First-principles data

Crystal; Space group; Case; Method; Remark; Result; observed
TiSiC2; P3m1, trigonal; +2.25% uniaxial strain along [11-20], other dimensions held; r2SCAN; doubtful: the k-points may have missed a band edge, or a crossing of bands; hole mass (harmonic mean over directions) 0.427 m_e; -
carbon (C); Fd-3m, cubic; +1% biaxial strain in the (001) plane; LDA; -; "hole mass (harmonic mean over directions) 0.338 m_e; energy relative to the unstrained cell 3.895 meV/atom; mean in-plane stress, positive in tension 11.66 GPa"; C (diamond, Fd-3m): hole mass 1.1 m_e (single crystal, effective mass from Hall data, natural p-type, Hall measurements)
Au2RbCsTe2; Pmm2, orthorhombic; 1 + 1 superlattice; LDA; doubtful; hole mass (harmonic mean over directions) 0.340 m_e; -
y-yttrium disilicate; -; +2% uniaxial strain along [100]; PBEsol; -; "hole mass (harmonic mean over directions) 4.348 m_e; energy relative to the unstrained cell 1.652 meV/atom; uniaxial stress, positive in tension 2.179 GPa"; -
rock-salt SrS; Fm-3m; -; PBE; -; hole mass (harmonic mean over directions) 0.522 m_e; -
3C-gallium phosphide; -; -; PBE+rVV10L; -; hole mass (harmonic mean over directions) 0.202 m_e; hole mass 0.6 m_e (cubic)
loellingite iron diarsenide; -; +3% uniaxial strain along [100], other dimensions held; r2SCAN; doubtful; hole mass (harmonic mean over directions) 0.708 m_e; -
TaLaBa2O6; R-3, rhombohedral; -; r2SCAN; doubtful; hole mass (harmonic mean over directions) 2.116 m_e; -
zinc-blende cadmium telluride; -; -; mBJ; -; hole mass (harmonic mean over directions) 0.296 m_e; hole mass 0.72 m_e
K4ICl3; Pm-3m, cubic; -; PBE+D3(BJ); -; hole mass (harmonic mean over directions) 1.274 m_e; -
B2SbP; P-4m2, tetragonal; -; PBEsol+D3(BJ); -; hole mass (harmonic mean over directions) 0.239 m_e; -
carbon dioxide (CO2); P6_222, hexagonal; at 12 GPa; AM05; doubtful; hole mass (harmonic mean over directions) 1.591 m_e; -